Calculated properties

With r2SCAN, we obtain for Y₄AlGe₄ in C2/m an imaginary part of the dielectric constant due to interband transitions at 3 eV of 14 and an imaginary part of the dielectric constant due to interband transitions at 5 eV of 9.5.